Calculated properties

According to DFT (r2SCAN), TiWSn₂ (C2/m) has a net moment of 0.00 μB/formula unit.
At the r²SCAN+rVV10 level, Cs₂Pb₂O₃ (R3̄m) shows a net moment of 0.00 μB/formula unit.
According to revTPSS, TaAu2 (I4/mmm) has a net moment of 0.00 μB/formula unit.
According to hybrid DFT (HSE06), MnCoZn₄ (Immm) (remark: another spin order may be lower) has a net moment of 5.86 μB/formula unit.
At the r²SCAN+U level, copper(II) orthovanadate (P2₁/c) shows a net moment of 0.00 μB/formula unit.
At the SCAN level, La2RuAlO6 (Fm-3m) (remark: another spin order may be lower) shows a net moment of 1.00 μB/formula unit.
According to r²SCAN+rVV10, ZrNbGa (I4/mmm) has a net moment of 0.00 μB/formula unit.
According to rev-vdW-DF2, S3O4Cl4 (P1) has a net moment of 0.00 μB/formula unit.